DFT results

rhombohedral MoO3 (R3m, no. 160) was studied in r2SCAN+rVV10, where its net magnetic moment per formula unit equals 0.00 μB.
monoclinic Tl2I4O3 (Cm, no. 8) was studied in r2SCAN+rVV10, where its total magnetic moment equals 0.00 μB per formula unit.
B2 MnAu was studied in PBE, where its total spin moment equals 0.00 μB per formula unit.
Within r2SCAN+rVV10, monoclinic KCa3GaAl2Ge3O14 (Cm, no. 8) is found to have a magnetic moment of 0.00 μB/formula unit.
L12 PtNi3 (Pm-3m) was studied in PBE, where its magnetic moment equals 2.38 μB/formula unit.
Within r2SCAN, tetragonal Sr2MgReS6 (I4/m, no. 87) (remark: another spin order may be lower) is found to have a total magnetic moment of 1.04 μB/formula unit.
tetragonal KMnSe2 (I-4m2, no. 119) was studied in BEEF-vdW, where its magnetic moment equals 4.0 μB per formula unit.
Within r2SCAN, LuPtSi (Pnma) is found to have a total spin moment per formula unit of 0.00 μB.